Calculated properties

* CoMoTa2 [P4/mmm]: PET-OMat-S (machine-learned potential) (remark: without LO-TO splitting) highest optical phonon frequency at Γ 244 cm^-1
* As2BGa2InP2 [Cm]: PET-OMat-S (machine-learned potential) polycrystalline longitudinal sound velocity 5.210 km/s, transverse wave speed cT in a polycrystalline solid 3.009 km/s, Debye temperature derived from elastic moduli 360.6 K